DFT results

We ran r²SCAN on rhombohedral F6PdPt (space group No. 148) and found that its lattice parameter c is 14.48 angstrom, its density ρ is 6.511 g/cm³ and its mean distance to the closest neighbouring atom is 1.988 angstrom. Experiment gives it a = 5.04, c = 14.18 Å (LiSbF6 type).